Simulation summary

Q: What does r2SCAN give for Ta2AgBa3O9 (space group C2/m, #12)?
A: The energy separation to the next valence band of the same spin is 0.05 eV.

Task: estimate the r2SCAN result for Ca2In5Bi (space group Pbam).
Answer: avg. Bader charge (Ca) 1.32 e, avg. Bader charge (In) -0.35 e and avg. Bader charge (Bi) -0.87 e

Q: What does HSE06 give for Cs2PF8 (space group C2/m, #12)?
A: The largest absolute integrated magnetization in any F atomic sphere is 0.48 Bohr magnetons.

Task: estimate the r2SCAN result for BiCeSe2F2 (space group R-3m, #166).
Answer: E_form -2.4 eV atom⁻¹

Task: estimate the r2SCAN with HSE06 band edges result for a Si dopant on a Ga site (SiGa) in zinc gallium selenide (ZnGa2Se4) (space group P-42m, #111) (in the growth that favours it most).
Answer: defect formation energy at the valence band maximum (q = +1) -0.79 eV, defect formation energy at the valence band maximum (q = 0) 1.36 eV and defect formation energy at the valence band maximum (q = -1) 3.81 eV

Task: estimate the r2SCAN+rVV10 result for C13H32Br2N2O2 (space group P1).
Answer: stiffness coefficient c11 17.5 GPa, stiffness coefficient c12 8.7 GPa, stiffness coefficient c13 11.2 GPa, stiffness coefficient c22 15.5 GPa, stiffness coefficient c23 5.6 GPa and stiffness coefficient c33 23.5 GPa

Task: estimate the r2SCAN result for non-crystalline Zr53B25Nb22 (remark: a learned potential made the glass).
Answer: specific mass 6.64 g cm⁻³

Task: estimate the r2SCAN result for Ta3AgS6 (space group P6_3/mcm, #193).
Answer: bare intraband plasma frequency ħω_p 2.71 eV, lowest bare plasma energy over all polarisations 0.84 eV, lowest-energy plasmon 1.07 eV, width Δ(ħω) of the transparency band above the plasmon 0.88 eV, fraction of incident sunlight absorbed by an opaque specimen 70 % and fraction of daylight transmitted by a 10-nm-thick film 65 %

Q: What does HSE06 give for double perovskite strontium iron tungstate?
A: The calculated smallest valence-to-conduction band separation at the same k-point is 2.02 eV and the calculated band gap including spin-orbit coupling is 1.96 eV.

Task: estimate the r2SCAN result for Ag8In3Bi (space group R3m) (remark: doubtful: the k-mesh, or the interpolation on it, may be too coarse).
Answer: density of states within about 0.4 eV of the Fermi energy 0.280 states/eV per atom

Task: estimate the r2SCAN shifted to the HSE06 gap result for CsSb(SO4)2 (space group P212121).
Answer: threshold energy for direct absorption of 1 per micrometer 5.68 eV, calculated excess of the optical onset over the energy gap 0.02 eV, threshold energy for direct absorption of 10 per micrometer 6.04 eV, absorption coefficient at 589 nm from direct transitions 0.00 per μm and ideal PCE at 0.5 μm absorber thickness (direct transitions only) 0.0 %

Q: What does r2SCAN give for Zn2Pd9Co (space group P4/mmm, #123)?
A: The PDOS(E_F) of cobalt 3d orbitals per eV per atom of Co is 0.97, the PDOS(E_F) of palladium 4d orbitals per eV per atom of Pd is 1.04 and the PDOS(E_F) of zinc 3d orbitals per eV per atom of Zn is 0.011.

Task: estimate the r2SCAN+U result for Co2O3 (space group R-3c).
Answer: 3d-projected electron count per Co site in the occupied bands 7.2, DOS-weighted average of E − E_VBM over occupied Co 3d states -1.99 eV, 2p-projected electron count per O site in the occupied bands 5.0 and DOS-weighted average of E − E_VBM over occupied O 2p states -3.63 eV

Task: estimate the r2SCAN result for rubidium disilicate (Rb2Si2O5) (space group P2_1/c, #14).
Answer: atomic volume 17 Å³ per atom

Task: estimate the r2SCAN result for Al3Pt2Ba (space group Cmcm, #63).
Answer: zz component of the Ba electric-field-gradient tensor in its principal axis system -11.7 ×10²¹ V/m², Ba quadrupolar asymmetry parameter η_Q 0.51, magnitude of the Ba quadrupole coupling constant 66.5 MHz and highest NQR transition frequency for Ba 34.7 MHz

Task: estimate the r2SCAN result for Fe2YC2 (space group Fddd, #70).
Answer: net magnetic moment μ 0.0 Bohr magnetons per atom

Q: What does r2SCAN give for NbNaS6 (space group Cc, #9)?
A: The maximum Pockels coefficient r_max is 1.77 pm/V, the largest EO figure of merit n³r is 20.1 pm/V and the max. EO figure of merit n³r/ε_r (ε_r parallel to the field) is 2.53 pm/V.

Q: What does HSE06 give for MgSc2O4 (space group R3m)?
A: The E_form is -3.4 eV atom⁻¹.

Task: estimate the r2SCAN result for Zr2ScLa3Mg2O2 (space group Fmmm, #69).
Answer: volumetric mass density 5.397 g cm⁻³, average nearest-neighbor distance 2.551 Å, a-axis length 8.841 Å, lattice parameter b 9.784 Å, lattice constant c 10.31 Å and average distance from Sc to its 2 nearest neighbors 2.199 Å

Task: estimate the r2SCAN result for RuNb8 (space group I4/mmm, #139).
Answer: elastic shear modulus 48.0 GPa, E-modulus 133 GPa, Poisson's ratio (μ) 0.38, volumetric mass density 8.94 g cm⁻³, bulk modulus 192 GPa and universal elastic anisotropy index 0.63

Q: What does OFR2 give for WSi (space group P2_13, #198)?
A: The atomic volume is 14 Å³ per atom.

Task: estimate the r2SCAN+rVV10 result for face-centered cubic Au(111) on top of orthorhombic AlInN2(010) [wurtzite (10-10)], lattice match 2.
Answer: shortest interatomic distance across the interface 2.26 Å and dipole potential step across the interface 0.707 eV

Task: estimate the r2SCAN result for AuAgMg (space group Cmcm, #63).
Answer: unscreened plasma frequency 6.97 eV, Fermi velocity v_F (rms) 11.6 ×10⁵ m/s, ρλ 12.3 ×10⁻¹⁶ Ω m², plasma frequency along the direction where it is lowest 6.61 eV, highest plasma frequency ω_p in any direction 7.42 eV and figure of merit ρλ along the optimal transport axis 11.3 ×10⁻¹⁶ Ω m²

Task: estimate the r2SCAN result for C12H11N3O2 (space group P-1).
Answer: E_g (r2SCAN, no SOC) 2.86 eV

Q: What does r2SCAN give for Al8ZnNi6 (space group R-3, #148)?
A: The interband ε_2 at 0.5 eV is 32, the interband ε_2 at 0.75 eV is 21, the interband ε_2 at 1 eV is 11, the interband ε_2 at 1.25 eV is 16, the interband ε_2 at 1.5 eV is 15 and the interband ε_2 at 2 eV is 13.

Q: What does r2SCAN+rVV10 give for orthorhombic Ni2Si(100) on top of β-Li3Sb(100)?
A: The shortest interatomic distance across the interface is 2.34 Å and the dipole potential step across the interface is 1.99 eV.

Q: What does r2SCAN give for Ru2CoLa2 (space group Immm, #71) (remark: metallic, and in good metals electrons carry most of the heat)?
A: The ratio of bulk modulus to shear modulus is 8.75, the longitudinal sound velocity is 3.60 km s⁻¹, the transverse speed of sound is 1.13 km s⁻¹, the v_m is 1.29 km s⁻¹, the T_D is 139 K and the glass limit of κ_lat is 0.43 W/(m·K).

Task: estimate the r2SCAN+rVV10 result for Bi4TeS5 (space group Pmn21).
Answer: volumetric mass density 6.99 g cm⁻³, formation energy ΔE_cp relative to the most competing phases 24 meV/atom and energy of cohesion 3.21 eV atom⁻¹

Q: What does HSE06 give for Bi3AlS6 (space group Cmc21)?
A: The electronic dielectric constant is 10.1, the optical index n is 3.18, the birefringence Δn is 0.093, the sub-bandgap reflectance is 0.272 and the α_el is 43.7 Å³ per formula unit.

Q: What does r2SCAN give for Zn2Au2Ca3P4 (space group P-3m1, #164)?
A: The real part of the dielectric function at 633 nm is 16 and the imaginary part of the dielectric constant at a wavelength of 633 nm is 3.7.

Q: What does r2SCAN+rVV10 and r2SCAN give for Hf(H2PO4)(PO4)·2H2O (space group P2_1, #4)?
A: The stiffness coefficient c46 is 2.8 GPa.

Q: What does r2SCAN give for TaNbMn2 (space group P4/mmm)?
A: The N(E_F) is 0.25 per eV per atom.